Calculated properties

formula; symmetry; theory; total magnetic moment per atom [μ_B/atom]
RbCs7Te2S10; P1; r2SCAN+rVV10; 0.00
ThB2; P6/mmm; DFT (PBEsol); 0.00
NiBe3; Fm-3m; DFT (r2SCAN); 0.00
Na3SbO3; I-43m; DFT (r2SCAN); 0.00
Re3W3Hf2Y; P-3m1; DFT (r2SCAN); 0.00
HgIF; Pmmn; r2SCAN+D4; 0.00
In2Au2Li3Na; P-4m2; DFT (PBEsol); 0.00
Be2K3F7; C2; r2SCAN+rVV10; 0.00
MoCoNiO6; P312; r2SCAN+U; 0.33
CaLiSb2; P4/nmm; r2SCAN+rVV10; 0.00
PdBa; Fm-3m; r2SCAN+rVV10; 0.00
AlKSiO4; I-4; DFT (r2SCAN); 0.00